DFT results

| Crystal | Space group | Method | Average QTAIM atomic volume of La [Å³] | Average QTAIM atomic volume of Mn [Å³] | Average QTAIM atomic volume of Fe [Å³] |
|---|---|---|---|---|---|
| La3MnFe8 | R3m | r²SCAN | 20.4 | 15.4 | 15.5 |